Computed values

Formula & Symmetry & Theory & DOS at E_F with SOC [per eV per atom] & Cohesive energy including spin-orbit coupling [eV per atom] \\
\hline
CuPt₂Fe & P4/mmm, No. 123 & r2SCAN meta-GGA & 0.30 & 4.99 \\